Simulation summary

Compound & Space group & System & Method & Density of states at the Fermi energy [per eV per atom] \\
\hline
intermetallic Co₇Rh & #225 & - & DFT (r2SCAN) & 0.72 \\
TaSe₃ (tantalum selenide) & #11 & no spin & optB86b-vdW & 0.26 \\
Ca₂NiO₃Cl & #129 & - & r²SCAN+U+rVV10 & 0.15 \\